Computed values

* Ti2PdGe2 in P4/mbm: r²SCAN+SOC cell volume (Z = 2) 157.1 Å³, volume per atom 15.71 Å³
* WMn₂Sn in Fm3̄m, cubic: PET-MAD-S 1.6 (machine-learned potential) unit cell volume (Z = 4) 221.6 Å³, volume per atom 13.85 Å³
* Sr6Cu5AgZn6 in P-6: r²SCAN+D3(BJ) cell volume 396.6 Å³, number of atoms in the cell 18, volume per atom 22.03 Å³
* Ta₂AgTe₄ in P3m1, trigonal: r²SCAN+rVV10 unit cell volume (7 atoms) 181.7 Å³, volume per atom 25.96 Å³
* Ru3AlNi2 in P3m1: PET-OMat-S (machine-learned potential) unit cell volume (Z = 1) 77.69 Å³
* Ti₃HfCAs₃ in R3m, rhombohedral: PET-MAD-S 1.6 (machine-learned potential) volume of the unit cell (hexagonal axes, Z = 3) 379.5 Å³
* In₂Ga₂AlN₅ in R3m, rhombohedral: GFN1-xTB (tight binding) unit-cell volume (hexagonal axes) 366.0 Å³, number of formula units Z 3
* AlIn₃GeO₈ in Cm, monoclinic: r²SCAN+rVV10 volume of the unit cell (Z = 2) 312.5 Å³
* ScInF₆ in R3̄, rhombohedral: r²SCAN0 unit-cell volume (hexagonal axes, Z = 3) 384.2 Å³
* Mg4RhAu in C2/m: DFT-r2SCAN volume of the conventional unit cell (12 atoms) 213.6 Å³
* CaAuZn5 in Pnma: DFT-r2SCAN unit cell volume 458.9 Å³, number of formula units Z 4
* ZrNiBeB in Cmcm, orthorhombic: DFT-r2SCAN cell volume (16 atoms) 183.2 Å³
* VO₃ in P6₃22, hexagonal: DFT-HSE06 cell volume V 90.37 Å³, number of atoms in the cell 8
* SnSiGe₂ in R3m, rhombohedral: DFT-PBEsol unit cell volume (hexagonal axes) 298.0 Å³, number of formula units Z 3
* PtPd2IrSi4 in Pm: DFT-r2SCAN cell volume V 117.6 Å³, number of formula units Z 1
* orthorhombic lithium selenoindate: DFT-PBE unit cell volume (16 atoms) 434.2 Å³, volume per atom 27.14 Å³
* Hf₇TaO₁₆ in P1, triclinic: DFT-r2SCAN unit cell volume 265.4 Å³, number of formula units Z 1
* Ba3GeO in Pm-3m: DFT (LDA) unit cell volume (5 atoms) 145.6 Å³
* HgZnSSe in Cm, monoclinic: N12 unit cell volume 383.5 Å³, number of formula units Z 4
* In₅AlAs₃Sb₃ in P3m1, trigonal: PET-MAD-S 1.6 (machine-learned potential) cell volume (Z = 1) 367.9 Å³
* Ti₄AgZn in P4/mmm, tetragonal: SCAN+rVV10 unit cell volume 97.83 Å³, number of atoms in the cell 6
* zirconium diphosphide (ZrP₂) in P6/mmm, hexagonal: DFT (LDA) volume of the conventional unit cell 47.20 Å³, number of formula units Z 1
* Lu16Bi15NbO48 in P1: DFT-r2SCAN unit cell volume (Z = 1) 1210 Å³, volume per atom 15.13 Å³
* WPtNi2 in I-4m2: DFT-PBEsol unit cell volume 101.8 Å³, number of atoms in the cell 8